Simulation summary

- Ru2CuAl3 (Cmmm): r2SCAN volume 13.1 Å^3/atom
- SrSn2Cl6·5H2O (C2/c), Sb atom occupying a Sn lattice site: r2SCAN+rVV10 with HSE06 band edges (remark: further charges may be stable) no-phonon line energy for hole trapping by the defect in charge state -1 2.49 eV, lattice relaxation energy for hole capture by the -1 charge state 1.36 eV, average phonon energy ⟨ħω⟩ for hole trapping at a defect of charge -1 31 meV, crossing-point barrier for nonradiative multiphonon hole capture by the center in charge state -1 0.24 eV, emission maximum assuming radiative hole capture by a center of charge -1 1.14 eV, emission FWHM at 300 K for hole capture in charge state -1 0.66 eV
- Cs2KPuBr6 (Fm-3m): r2SCAN+U total magnetic moment per atom 0.50 μB/atom
- CrCo5 (Amm2): r2SCAN + spin-orbit coupling magnetocrystalline anisotropy constant 0.38 MJ/m³, MAE 0.026 meV per magnetic atom, μ₀H_a 0.92 T, magnetic hardness parameter 0.67, theoretical limit of the magnetic energy product (BH)_max 209 kJ/m³, spin magnetization μ₀M 1.03 T